Simulation summary

Task: estimate the r2SCAN, harmonic result for Al₂Cr₃O₁₂ (aluminum chromate) (space group #148).
Answer: ω_upper/ω_lower of the lowest phonon gap (r2SCAN, 1 if none) 1.05, zero-point energy (ZPE) calculated with r2SCAN 84.8 meV/atom and DFT (r2SCAN) vibrational entropy at T = 298 K 291 J/(mol K)

Task: estimate the r2SCAN, harmonic result for Tl₃In₃Se₂S₄ (space group #12).
Answer: ω_upper/ω_lower of the lowest phonon gap (r2SCAN, 1 if none) 1, zero-point energy (ZPE) calculated with r2SCAN 23.3 meV/atom and DFT (r2SCAN) vibrational entropy at T = 298 K 527 J/(mol K)